formula, symmetry, case, theory, remark, result, measured
Na2BaU2O7, I4/mmm, -, r2SCAN+U, -, bulk over shear modulus 1.91; longitudinal sound speed 4.81 km/s; transverse sound speed 2.67 km/s; mean sound speed 2.98 km/s; Debye temperature 352 K; minimum lattice thermal conductivity 0.89 W/(m K), -
Ru2Ge3, Pbcn, -, r2SCAN shifted to the HSE06 gap, -, refractive index at 589 nm (along a) 5.71; refractive index at 589 nm (along b) 6.20; refractive index at 589 nm (along c) 4.75, -
largely disordered MoY on amorphous HfO2, -, -, r2SCAN, a learned potential made the glass, work function of the parted electrode 2.980 eV; unrelaxed work of separation 4.173 J/m², -
KFeTe₂ (110), "I-42d, No. 122", -, r2SCAN+rVV10, -, surface energy 0.3 J/m2, -
GeAs (20-1), "C2/m, No. 12", -, r2SCAN, -, surface ionization energy 5.5 eV, -
NaAlSi₇P₂, "P2₁/m, No. 11", -, HSE06, -, net moment 0.0 μB/atom, -
CdS(110) (F-43m)/Y₃Al₅O₁₂(110) (Ia-3d) interface, -, -, r2SCAN+rVV10, -, shortest distance across 2.10 Å, -
C₁₂H₈Br₂N₂O₂, "P2₁/c, No. 14", -, r2SCAN+rVV10, -, quadrupole coupling size (N) 3.03 MHz; highest NQR line (N) 2.81 MHz; field gradient Vzz (Br) 73.6 ×10²¹ V/m²; field gradient's asymmetry (Br) 0.06; quadrupole coupling size (Br) 549 MHz; highest NQR line (Br) 275 MHz, -
LuNi₄Ga₂Al, "R-3m, No. 166", +1% equibiaxial strain in (10-10), r2SCAN, -, lattice constant a 4.021 Å; lattice constant c 23.56 Å; density 8.623 g/cm³; mean distance to the nearest neighbour 2.424 Å; shortest distance from Ga to its first shell of neighbours 2.372 Å; longest distance from Ga to its first shell of neighbours 3.155 Å, -
Na₃SbS₃, "P2₁3, No. 198", -, r2SCAN, -, isochoric specific heat at 298 K 0.574 J/(g K), -
K₂NiO₂, "I4/mmm, No. 139", -, HSE06, -, sizes of the largest moments within atomic spheres (Ni) 1.43 μB; sizes of the largest moments within atomic spheres (O) 0.26 μB, -
Y₃BiO₆, "R-3, No. 148", -, r2SCAN, -, shear modulus 56.0 GPa; Young's modulus 148 GPa; Poisson ratio 0.32; density 6.11 g/cm³; hydrostatic bulk modulus 141 GPa; universal anisotropy index 0.14, -
Tl₂SrSnTe₄, "I-42m, No. 121", -, PET-MAD-S 1.6 (machine-learned potential), -, lowest optical phonon at the zone centre (negative if imaginary) 20.37 cm⁻¹, -
bowieite (Rh₂S₃), -, -, r2SCAN, -, electronic permittivity 20.5; ionic permittivity 1.39; refractive index 4.53; birefringence 0.213; reflectance below the gap 0.408; electronic polarisability 16.3 Å³ per formula unit, -
Ru₂Rh₉Pt, "P4/mmm, No. 123", -, r2SCAN, -, unscreened plasma energy of free electrons 7.04 eV; least unscreened plasma energy over polarisations 5.66 eV; lowest plasmon 9.16 eV; plasmonic quality −ε1/ε2 at 633 nm 1.0; sunlight absorbed by an opaque piece 17 %; daylight through a 10 nm film 9 %, -
rutile GeO₂, "P4₂/mnm, No. 136", As–vacancy defect pair (AsGe–VO), HSE06, -, metastable transition level above valence band (+3/+2) 1.65 eV; metastable transition level below conduction band (+3/+2) 2.09 eV; metastable transition level above valence band (+2/+1) 1.34 eV; metastable transition level below conduction band (+2/+1) 2.40 eV; metastable transition level above valence band (+1/0) 3.66 eV; metastable transition level below conduction band (+1/0) 0.08 eV, -
chalcopyrite AgGaSe2, I-42d, -, r2SCAN, -, energy of formation -0.5 eV/atom, "formation enthalpy -239.4 kJ/mol (298 K, EMF)"
SrRh₅P₃, "Cmcm, No. 63", -, r2SCAN, -, volume 16 Å³/atom, -
Ir₂P(100) (Fm-3m) on WO₃(001) (P4/nmm), -, -, r2SCAN+rVV10 with HSE06 band edges, this method failed a lab check: a barrier's change between two metals on one substrate, electron barrier -0.328 eV; hole barrier 1.99 eV, -
Ti₂AlO, "P6₃/mmc, No. 194", -, r2SCAN, -, density of states within about 0.2 eV of the Fermi level 0.626 states/eV per atom; shear modulus (Hill average) 106.3 GPa; Young's modulus (Hill average) 263.3 GPa; elastic constant C11 296.5 GPa; elastic constant C12 79.47 GPa; elastic constant C13 114.7 GPa, -
PdF₅, "C2/c, No. 15", -, r2SCAN+rVV10, -, elastic constant (C44) 10.8 GPa; elastic constant (C55) 27.0 GPa; elastic constant (C66) 11.9 GPa; elastic constant (C15) -4.7 GPa; elastic constant (C25) -0.9 GPa; elastic constant (C35) -26.5 GPa, -
SiO2, Ibam, -3.6% uniaxial strain along [100], DD-RSH-CAM, -, calculated band gap 10.8 eV, unstrained SiO2 (phase not stated): band gap 9.0 eV (300 K)
La8Ge5Se, I-4, -, r2SCAN, -, shear modulus 27 GPa; Young's modulus 69 GPa, -
Ti₃Rh₅, "Pbam, No. 55", -, r2SCAN, -, permittivity at 633 nm (ε1) 11; permittivity at 633 nm (ε2) 30, -
LaY₂Cu₆, "P6/mmm, No. 191", -, r2SCAN, -, plasma frequency 4.93 eV; rms Fermi velocity 5.27 ×10⁵ m/s; resistivity times mean free path 11.7 ×10⁻¹⁶ Ω m²; lowest plasma frequency 4.34 eV; highest plasma frequency 5.19 eV; resistivity times mean free path along best axis 11.1 ×10⁻¹⁶ Ω m², -
Ba₂Si, "Pnma, No. 62", "Li interstitial defect (Liᵢ), at the chemical potential limit most favorable to the defect", r2SCAN with HSE06 band edges, -, formation energy with Fermi level at valence band top (charge +1) 0.27 eV; formation energy with Fermi level at valence band top (charge 0) 0.58 eV, -
Ta2Mo2O11, R-3m, -, r2SCAN+rVV10, -, hole mass (in the ab plane) 2.4 m_e; hole mass (along c) 17 m_e, -
RaLuFe₄O₇, "P1, No. 1", -, r2SCAN+U, -, distance to the next valence band of its spin 0.10 eV, -
V₃TeI₄Cl₃, "Cm, No. 8", -, HSE06, -, sizes of the largest moments within atomic spheres (V) 1.93 μB; sizes of the largest moments within atomic spheres (Te) 0.19 μB, -
Pr(OH)3, P63/m, electrons, HSE06, -, highest power factor over relaxation time (300 K) 3.1 ×10¹⁰ W/(m K² s); highest power factor over relaxation time (600 K) 8.3 ×10¹⁰ W/(m K² s); highest power factor over relaxation time (900 K) 14 ×10¹⁰ W/(m K² s), -
CaCoP₂O₇ (001), "P-1, No. 2", "top layer O, then O and CaP, from the bulk band edges", r2SCAN+U, -, surface electron affinity 4.1 eV, -
Li₅Hf₂F₁₃, "C2/m, No. 12", -, HSE06, -, calculated least direct gap 9.32 eV; calculated band gap with spin-orbit coupling 9.30 eV; calculated least direct gap with spin-orbit coupling 9.30 eV, -